Within r2SCAN, BaNF (C2/m) (element: N) is found to have a Vzz(N) of -1.95 10²¹ V/m², a N quadrupolar asymmetry parameter ηQ of 0.11, a ¹⁴N nuclear quadrupole coupling constant of 0.962 MHz and a ¹⁴N NQR frequency ν_+ of 0.748 MHz.